## Li3TeS3F (R3m)
SevenNet-l3i5 (machine-learned potential) results
wavenumber of the lowest-lying optical phonon at the Brillouin zone centre (negative if imaginary): 83.63 cm-1

## AlCoMnSi (Pmmm)
r2SCAN results
imaginary dielectric function ε_2 (interband only) at 0.5 eV: 18
imaginary dielectric function ε_2 (interband only) at 0.75 eV: 14
imaginary dielectric function ε_2 (interband only) at 1 eV: 16
imaginary dielectric function ε_2 (interband only) at 1.25 eV: 18
imaginary dielectric function ε_2 (interband only) at 1.5 eV: 17
imaginary dielectric function ε_2 (interband only) at 2 eV: 15

## Co2C (Pnnm), -2.25% biaxial strain parallel to (001), zero out-of-plane strain
PBEsol results
wavenumber of the lowest-lying optical phonon at the Brillouin zone centre (negative if imaginary): 172.8 cm-1

## GaIn2N3 (R3), substitutional Al impurity at the Ga site (site 2 of 2), site fraction 1/8
RS-DDH results
calculated widest band gap in the vicinity of the Fermi level: 1.141 eV
calculated highest occupied to lowest unoccupied eigenvalue gap: 1.141 eV

## BiPtPd2 (Pmma)
r2SCAN results
density of states at the Fermi level: 0.39 per eV per atom

## InAlCu4S6 (Cm), uniaxial strain ε = +1% along [001]
PBEsol results
cell volume per atom: 19 Å3/atom

## Sr5Se4S (I4/mmm)
r2SCAN+rVV10 results
calculated direct gap E_g^dir: 2.65 eV

## Al2Cu5Si (Pbam)
r2SCAN results
heat of formation: -0.1 eV/atom

## AuCuY2Mg3 (P1)
r2SCAN results
remark: doubtful: the cells may differ in a second way, such as a distortion that only some of them made, so their differences needn't come from the stated change
heat of formation: -0.4 eV/atom

## RuGa2 (Fddd), -0.5% biaxial strain in the (001) plane
GW (G0W0 from r2SCAN) results
calculated E_g^dir: 1.499 eV

## Ni4PtCo3 (P4/mmm)
PBEsol+DMFT results
largest long-lived d-shell local moment in the paramagnetic state: 1.317 Bohr magnetons
largest instantaneous d-shell moment m_inst: 1.783 Bohr magnetons
quasiparticle mass renormalisation: 2.972

## OsCeP2 (R-3m)
r2SCAN results
cell volume per atom: 18 Å3/atom

## PdPbKF6 (Imma)
r2SCAN results
E_hull: 49 meV/atom
cohesive energy (E_coh): 3.66 eV/atom
mass density: 4.98 g/cm3
heat of formation with spin-orbit effects included: -2.171 eV/atom

## Ta6IrSb (Pm-3)
r2SCAN results
CIELAB lightness L*: 83
color coordinate a*: 1
b*: 6
chroma (C*_ab): 6

## MgAgZn2 (P4mm)
r2SCAN results
resistivity–mean free path product along the worst axis: 14.3 ×10⁻¹⁶ Ω m²

## θ-Al2O3, aluminum–oxygen divacancy
HSE06 results
remark: v_Al(+2) can rearrange into a lower defect; the host may rearrange around v_Al(+2)
complex binding energy (Fermi level at the valence band maximum, positive = bound): 0.66 eV

## Li2AgYBr6 (C2)
r2SCAN+rVV10 results
density-of-states mass of conduction electrons: 5.3 m_0
effective density of states at the conduction band edge at 300 K: 3e+20 cm^-3
energy distance from the lowest conduction band to the next: 0.02 eV
effective mass (holes): 3.8 m_0
valence-band density-of-states effective mass: 4.7 m_0
N_v at 300 K: 2.5e+20 cm^-3

## C16H14 (P21)
r2SCAN+rVV10 results
E_hull: 179 meV/atom
cohesive energy (E_coh): 5.17 eV/atom
mass density: 1.27 g/cm3

## ReRb3Cs2O6 (C2/m)
r2SCAN results
average Cs Bader charge: 0.83 e
average Rb Bader charge: 0.84 e
average Re Bader charge: 3.07 e
average O Bader charge: -1.21 e

## UGeS(101) (P4/nmm), top layer S, then Ge
r2SCAN results
local magnetic moment of the topmost U atoms: 2.31 Bohr magnetons

## Sb2Se2S (R-3m)
r2SCAN+rVV10 results
single-layer electron affinity: 4.79 eV
geometric thickness of one layer (without vdW radii): 6.67 Å
layer strain upon isolation from the bulk: -0.3 %
bulk layer spacing d: 9.52 Å
shortest distance between atoms in adjacent layers: 3.68 Å

## PdTi2Hf (P4mm)
r2SCAN results
incompressibility: 136 GPa

## Cu2ZnSiTe4 (Pc)
HSE06 results
heat of formation: -0.3 eV/atom

## Bi4SSeTe4 (Pm)
BEEF-vdW results
calculated bandgap energy: 0.8 eV

## orthorhombic WTe2
optB88-vdW results
magnetic moment per atom: 0.0 μ_B/atom

## AlSb0.636As0.364 (F-43m), random alloy
r2SCAN+rVV10 results
E_mix: 25.0 meV/atom
ΔH_mix/[x(1 − x)]: 0.216 eV per shared site
mass density: 4.10 g/cm3
relative excess volume V^E/V_Vegard: -0.2 %

## Zn2Sr2As3 (C2/m), Zn vacancy defect, 4i, frac. coords. 0.46 0 0.19, growth conditions minimizing the defect's E_form
r2SCAN with HSE06 band edges results
remark: further charges may be stable
ΔH_f (E_F = E_VBM + E_g/2): 0.44 eV

## ZrPdTe2 (P3m1)
r2SCAN+rVV10 results
cell volume per atom: 28 Å3/atom

## CuLi2NaBr4 (I-42m), self-trapped hole (STH)
r2SCAN+rVV10 results
energy gain of the trapped state over the delocalized state: 0.38 eV
level energy relative to the VBM (E − E_VBM): 0.81 eV
energy cost of the lattice distortion: 0.43 eV

## cubic boron arsenide (110)/tetragonal Cu2CdSiTe4(110) heterojunction
r2SCAN+rVV10 with HSE06 band edges results
band offset VBM(BAs) − VBM(Cu2CdSiTe4): -0.22 eV
band offset CBM(BAs) − CBM(Cu2CdSiTe4): 0.40 eV

## C2H12FeN10O6 (P-1)
r2SCAN+rVV10 results
phonon free energy at 50 K: 190 meV/atom
phonon free energy at 100 K: 189 meV/atom
phonon free energy at 200 K: 184 meV/atom
phonon free energy at 298 K: 174 meV/atom
phonon free energy at 600 K: 123 meV/atom
phonon free energy at 1000 K: 15 meV/atom

## B11 TiAg (P4/nmm), (101) surface, 10.8 Å film
PBEsol results
γ_surf: 1.9 J/m2